Computed values

r2SCAN+rVV10 gives CrMoO$_4$F$_4$ (Amm2, orthorhombic) a total spin moment per formula unit of 0.00 μB.
rVV10+SOC predicts that MnCuSe$_2$ (P$\bar{4}$m2, tetragonal) has a total spin moment per formula unit of 4.0 μB.
r2SCAN gives Ra$_2$YInO$_5$ (Ima2, orthorhombic) a total spin moment per formula unit of 0.00 μB.
r2SCAN gives KBiHf2O6 (Cm) a total spin moment per formula unit of 0.00 μB.
r2SCAN gives MnGeO$_4$ (Pnc2, orthorhombic) a total spin moment per formula unit of 0.00 μB.
PBE gives Mn$_5$Ni$_8$Sn$_3$ (R$\bar{3}$m, rhombohedral) a total spin moment per formula unit of 20.93 μB.
r2SCAN predicts that Ni$_2$Cu$_3$Zn$_2$ (R$\bar{3}$m, rhombohedral) has a total spin moment per formula unit of 0.00 μB.
HSE06 predicts that Mn$_5$Al$_2$ (R$\bar{3}$m, rhombohedral) (remark: another spin order may be lower) has a total spin moment per formula unit of 20.24 μB.
r2SCAN+U gives Nd$_2$Cr$_3$O$_{12}$ (Pba2, orthorhombic) (remark: 4f moments left out) a total spin moment per formula unit of 0.00 μB.
r2SCAN+rVV10 predicts that SnVO$_3$F (P2$_1$/c, monoclinic) (remark: the magnetic order is undecided) has a total spin moment per formula unit of 2.00 μB.
r2SCAN+rVV10 gives KGaSb$_4$ (Pnma, orthorhombic) a total spin moment per formula unit of 0.00 μB.
PBE predicts that CsCu2Cl3 (Cmcm) has a total spin moment per formula unit of 0.00 μB.